DFT results

BiScO3 (bismuth scandate) (R3c)
functional: r²SCAN
single-axis rms displacement u_rms (Bi, 0 K): 0.033 angstrom
single-axis rms displacement u_rms (Sc, 0 K): 0.040 angstrom
single-axis rms displacement u_rms (O, 0 K): 0.059 angstrom

KCe(SO4)2 (P-1)
functional: HSE06
largest sphere-integrated Ce moment magnitude: 0.95 Bohr magnetons

Sc2Pd3Al9 intermetallic (C2/c)
functional: r²SCAN
46 component of the elastic stiffness tensor in Voigt notation: 3.8 GPa

Mn2AlSi (I4/mmm), no spin
functional: r²SCAN
density of electronic states g(E) within roughly 0.4 eV on either side of the Fermi level: 1.412 states/eV per atom
energy difference ΔE with respect to the ferromagnetically initialised state: 575.7 meV per Mn atom

MgIn2Se3 (magnesium indium selenide) (P3m1)
functional: r²SCAN
E_form: -0.85 eV atom⁻¹

Cs4PCl (R-3m)
functional: r2SCAN+rVV10 shifted to the HSE06 gap
static refractive index n(0): 2.44
high-frequency dielectric constant: 5.94
n at 589 nm: 1.51
optical birefringence (λ → ∞): 0.560
refractive-index anisotropy at 589 nm: 0.490
direct absorption onset at α = 1 μm⁻¹: 0.95 eV

CrAlGe (P3212)
functional: r²SCAN
maximum spin moment within an atomic sphere: 2.75 Bohr magnetons

tetradymite-type Sb2Te2Se, holes
functional: HSE06 with spin–orbit coupling
S at carrier concentration 1e+19 cm⁻³ and T = 900 K: 206 μV/K
S at carrier concentration 1e+20 cm⁻³ and T = 900 K: 228 μV/K
S at carrier concentration 1e+21 cm⁻³ and T = 900 K: 96 μV/K

Ca3Ga2P4 (calcium gallium phosphide) (C2/c), electrons
functional: HSE06 with spin–orbit coupling
S at carrier concentration 1e+18 cm⁻³ and T = 900 K: -749 μV/K
S at carrier concentration 1e+19 cm⁻³ and T = 900 K: -551 μV/K
S at carrier concentration 1e+20 cm⁻³ and T = 900 K: -356 μV/K
S at carrier concentration 1e+21 cm⁻³ and T = 900 K: -173 μV/K

ScPd2Sb (scandium palladium antimonide) (I4/mmm)
functional: r²SCAN
average Bader volume of Sc: 10.6 Å^3
average Bader volume of Pd: 19.1 Å^3
average Bader volume of Sb: 22.1 Å^3

Ag3GaAl4 (Pmn21)
functional: r²SCAN
average Bader volume of Ag: 22.3 Å^3
average Bader volume of Ga: 19.2 Å^3
average Bader volume of Al: 13.3 Å^3

Cs2NiP2S6 (P2_1/c)
functional: r2SCAN+rVV10
magnetic moment: 0.00 μB per atom

BaBeSnO4 (barium beryllium tin oxide) (Cm)
functional: MGGAC
effective mass of electrons: 0.48 m_0

La2Cu2O2SeS (P4mm), holes
functional: HSE06 with spin–orbit coupling
max. power factor/τ (Seebeck magnitude ≥ 100 μV/K, T = 300 K): 8.8 ×10¹⁰ W/(m K² s)

Sr2GeS3 (C2/c)
functional: rSCAN
50th-percentile optical transition energy: 5.127 eV

CaWO4 (calcium tungsten oxide) (P2/c)
functional: HSE06
theoretical band gap E_g: 4.97 eV

NaCuSe2 (sodium copper selenide) (Pnnm)
functional: r2SCAN shifted to the HSE06 gap
refractive index along the a axis at 589 nm: 3.54
refractive index along the b axis at 589 nm: 3.37
refractive index along the c axis at 589 nm: 3.05

Lu3InC (lutetium indium carbide) (Pm-3m)
functional: SCAN
density of electronic states g(E) within roughly 0.2 eV on either side of the Fermi level: 0.106 states/eV per atom

spinel magnesium orthogermanate
functional: r²SCAN
K_0: 177 GPa
expt.: bulk modulus = 179 GPa (spinel, single crystal, 298 K, adiabatic)

PdAuIn intermetallic (Imma)
functional: PET-OMat-S (machine-learned potential)
E_form: -0.32 eV atom⁻¹

TiNbCAs (P6_3mc)
functional: r²SCAN
CIELAB lightness L*: 75
CIELAB a*: 1
b* value: 0.00
C*_ab: 1

Au7P10I (P-62m)
functional: r2SCAN with spin–orbit coupling
SOC-corrected r2SCAN band gap: 0.67 eV

Y6MoO12 (R-3), N on O's site, site 18f at 0.04 0.18 0.89, in the growth that favours it most
functional: r2SCAN with HSE06 band edges
E_form at the VBM (q = +3): -1.79 eV
E_form at the VBM (q = +2): -0.43 eV
E_form at the VBM (q = 0): 3.46 eV
E_form at the VBM (q = -1): 4.58 eV

Ba3Sn2P4 (barium tin phosphide) (P2_1/c), V_{Ba} center, 4e position (0.23, 0.06, 0.55), grown under conditions most conducive to this defect
functional: r2SCAN+rVV10 with HSE06 band edges
remark: further charges may be stable
E_form at the VBM (q = +1): 2.73 eV
E_form at the VBM (q = 0): 3.06 eV
E_form at the VBM (q = -2): 3.74 eV

TlKIn2O2 (thallium potassium indium oxide) (Cm), 6 GPa
functional: PBEsol
average volume per atom: 18.6 Å3/atom

Ag4AsSe5 (I4)
functional: r²SCAN
product of resistivity and electron mean free path along the least favourable axis: 19.3 ×10⁻¹⁶ Ω m²

ZrO2 (zirconium oxide) (P2_1/c), As diffusing interstitially, monoclinic, charge state -1
functional: HSE06
migration energy in the (1 0 0) plane: 1.57 eV

Mg3RhAu2In3 (P-62m)
functional: r²SCAN
G-modulus: 29.7 GPa
Young's modulus E: 79.6 GPa
Poisson ratio (ν): 0.34
calculated density: 8.73 g/cm^3
bulk modulus under hydrostatic loading: 76.4 GPa
universal elastic anisotropy index: 1.1

non-crystalline Hf0.52Zr0.37Al0.11O1.94
functional: r2SCAN+rVV10
remark: a learned potential made the glass
mass density (ρ): 7.499 g/cm^3
elastic modulus: 137.650 GPa
mean number of nearest neighbours around a cation: 6.292
average bond length: 2.093 angstrom
formation energy E_f: -3.646 eV atom⁻¹

Ti4PdPt (P4/mmm)
functional: r²SCAN
hyperbolic window width: 0.00 eV
absorptive part ε_2 of the interband dielectric function averaged from 800 to 2500 nm: 38

TaRuCo intermetallic (P6_3/mmc), under uniaxial strain of +3% in the [0001] direction, other dimensions fixed
functional: PBEsol
theoretical band gap E_g: 0.00 eV

Rb3Co2Cl8 (rubidium cobalt chloride) (R-3m)
functional: r²SCAN
Weiss temperature: -0.77 K